formula & symmetry & system & method & remark & result \\
\hline
BaCu3 & R-3m & - & DFT (r2SCAN) & - & density of states at the Fermi level 0.41 per eV per atom \\
Hf2ReB2 & P4/mbm & start: r²SCAN & G₀W₀@r2SCAN & - & inelastic lifetime τ of 2 eV electrons in the G0W0 approximation 17.4 fs; electron λ_inel (2 eV, G₀W₀) 6.9 nm; quasihole lifetime at 2 eV from one-shot GW 7.7 fs; inelastic scattering length of holes at 2 eV in the G0W0 approximation 2.0 nm; electron λ_inel (5 eV, G₀W₀) 1.5 nm \\
AgAl & No. 141 & on the lattice of AgIn & DFT-PBEsol & - & ρλ figure of merit for c-axis transport 9.079 10⁻¹⁶ Ω m² \\
AgCuF6Ni & No. 163 & - & r2SCAN+U & - & me* (DOS) 9.8 m₀; effective density of states in the conduction band at 300 K 7.7e+20 per cm³; energy of the next same-spin conduction band above the lowest conduction band 0.11 eV; mh* 5.3 m₀; hole DOS effective mass 13 m₀; valence-band effective DOS at 300 K 1.2e+21 per cm³ \\
marcasite FeS2 & Pnnm & interstitial H, in the growth that favours it most & r2SCAN with HSE06 band edges & - & defect formation energy with EF halfway between the VBM and CBM 2.33 eV \\
CaLa2O6Pt & No. 14 & - & DFT (r2SCAN) & - & mean atoms-in-molecules (AIM) basin volume for Ca 10.7 Å^3; mean atoms-in-molecules (AIM) basin volume for La 18.4 Å^3; mean atoms-in-molecules (AIM) basin volume for Pt 12.3 Å^3; mean atoms-in-molecules (AIM) basin volume for O 13.0 Å^3 \\
CNZr2 & No. 166 & - & r2SCAN with the coupling to phonons & - & Sommerfeld constant from r2SCAN with any spin-orbit coupling correction included 3.48 mJ/(mol K²) \\
a-Y2O3–Ta2O5–TiO2–Sc2O3 (36.9 mol% Y2O3, 19.7 mol% Ta2O5, 36.1 mol% TiO2, 7.4 mol% Sc2O3) & - & - & r2SCAN+rVV10 & a learned potential made the glass; this method failed its lab check; its conductivities tend to be low & AF thermal conductivity at 300 K 0.880 W/(m K); thermal diffusivity a (T = 300 K) 0.359 mm²/s \\